Simulation summary

crystal, symmetry, theory, remark, result
CsNpTeSe, R3m, r²SCAN+rVV10 shifted to the HSE06 gap, -, computed optical absorption onset relative to E_g 0.10 eV; photon energy hν at the 10 per micron onset of direct absorption 2.37 eV; maximum theoretical PV efficiency for a 0.5-micrometer-thick absorber (direct absorption only) 24.7 %
PtRuO4, P21/c, r²SCAN shifted to the HSE06 gap, -, computed optical absorption onset relative to E_g 0.25 eV; photon energy hν at the 10 per micron onset of direct absorption 2.10 eV; direct contribution to the absorption coefficient at 589 nm 10 per μm; maximum theoretical PV efficiency for a 0.5-micrometer-thick absorber (direct absorption only) 21.7 %
Bi₂TeS₂, R3m, r²SCAN+rVV10 shifted to the HSE06 gap, -, computed optical absorption onset relative to E_g 0.15 eV; photon energy hν at the 10 per micron onset of direct absorption 1.84 eV; direct contribution to the absorption coefficient at 589 nm 18 per μm; maximum theoretical PV efficiency for a 0.5-micrometer-thick absorber (direct absorption only) 29.3 %
RbHoGeS₃, P2₁/m, r²SCAN+rVV10 shifted to the HSE06 gap, 4f levels left out, computed optical absorption onset relative to E_g 0.12 eV; photon energy hν at the 10 per micron onset of direct absorption 2.64 eV; direct contribution to the absorption coefficient at 589 nm 4.2 per μm; maximum theoretical PV efficiency for a 0.5-micrometer-thick absorber (direct absorption only) 22.6 %
LiAg5Br2Cl4, Amm2, r²SCAN+rVV10 shifted to the HSE06 gap, -, computed optical absorption onset relative to E_g 0.50 eV; photon energy hν at the 10 per micron onset of direct absorption 4.68 eV; direct contribution to the absorption coefficient at 589 nm 0.00 per μm; maximum theoretical PV efficiency for a 0.5-micrometer-thick absorber (direct absorption only) 4.2 %
CaAuScTe3, P21/m, r²SCAN+rVV10 shifted to the HSE06 gap, -, computed optical absorption onset relative to E_g 0.10 eV; photon energy hν at the 10 per micron onset of direct absorption 1.93 eV; direct contribution to the absorption coefficient at 589 nm 15 per μm; maximum theoretical PV efficiency for a 0.5-micrometer-thick absorber (direct absorption only) 13.1 %
CoCrWO₆, P4₂nm, r²SCAN+U shifted to the HSE06 gap, -, computed optical absorption onset relative to E_g 0.33 eV; photon energy hν at the 10 per micron onset of direct absorption 3.29 eV; direct contribution to the absorption coefficient at 589 nm 0.00 per μm; maximum theoretical PV efficiency for a 0.5-micrometer-thick absorber (direct absorption only) 9.8 %
Bi3SbTe6, P21/m, r²SCAN shifted to the HSE06 gap + SOC, -, computed optical absorption onset relative to E_g 0.04 eV; photon energy hν at the 10 per micron onset of direct absorption 0.93 eV; direct contribution to the absorption coefficient at 589 nm 70 per μm; maximum theoretical PV efficiency for a 0.5-micrometer-thick absorber (direct absorption only) 16.9 %
Ba2Mg2Sb3, C2/m, r²SCAN+rVV10 shifted to the HSE06 gap, -, computed optical absorption onset relative to E_g 0.22 eV; photon energy hν at the 10 per micron onset of direct absorption 1.74 eV; direct contribution to the absorption coefficient at 589 nm 9.6 per μm; maximum theoretical PV efficiency for a 0.5-micrometer-thick absorber (direct absorption only) 19.1 %
C40H28N2NiO6, P-1, r²SCAN+rVV10 shifted to the HSE06 gap, -, computed optical absorption onset relative to E_g 0.09 eV; photon energy hν at the 10 per micron onset of direct absorption 2.53 eV; direct contribution to the absorption coefficient at 589 nm 0.00 per μm; maximum theoretical PV efficiency for a 0.5-micrometer-thick absorber (direct absorption only) 17.5 %
Sr₂ZnSbP, Cmc2₁, r²SCAN+rVV10 shifted to the HSE06 gap, -, computed optical absorption onset relative to E_g 1.29 eV; photon energy hν at the 10 per micron onset of direct absorption 2.21 eV; direct contribution to the absorption coefficient at 589 nm 6.9 per μm; maximum theoretical PV efficiency for a 0.5-micrometer-thick absorber (direct absorption only) 6.4 %
C₁₀H₆N₂O₄S₂, P2₁/c, r²SCAN+rVV10 shifted to the HSE06 gap, -, computed optical absorption onset relative to E_g 0.00 eV; photon energy hν at the 10 per micron onset of direct absorption 1.83 eV; maximum theoretical PV efficiency for a 0.5-micrometer-thick absorber (direct absorption only) 22.1 %
ZnInGaTe2Se2, P1, r²SCAN+rVV10 shifted to the HSE06 gap, -, computed optical absorption onset relative to E_g 0.10 eV; photon energy hν at the 10 per micron onset of direct absorption 2.74 eV; direct contribution to the absorption coefficient at 589 nm 1.7 per μm; maximum theoretical PV efficiency for a 0.5-micrometer-thick absorber (direct absorption only) 21.1 %
Ba6Ti5OS15, C2221, r²SCAN shifted to the HSE06 gap, -, computed optical absorption onset relative to E_g 0.07 eV; photon energy hν at the 10 per micron onset of direct absorption 2.06 eV; direct contribution to the absorption coefficient at 589 nm 12 per μm; maximum theoretical PV efficiency for a 0.5-micrometer-thick absorber (direct absorption only) 29.4 %
C₁₄H₁₁F₆N₂OP, P1̄, r²SCAN+rVV10 shifted to the HSE06 gap, -, computed optical absorption onset relative to E_g 0.05 eV; photon energy hν at the 10 per micron onset of direct absorption 2.93 eV; direct contribution to the absorption coefficient at 589 nm 0.00 per μm; maximum theoretical PV efficiency for a 0.5-micrometer-thick absorber (direct absorption only) 5.6 %
Fr₂LiAlAs₂, Ibam, r²SCAN+rVV10 shifted to the HSE06 gap, -, computed optical absorption onset relative to E_g 0.17 eV; photon energy hν at the 10 per micron onset of direct absorption 2.51 eV; direct contribution to the absorption coefficient at 589 nm 2.1 per μm; maximum theoretical PV efficiency for a 0.5-micrometer-thick absorber (direct absorption only) 21.7 %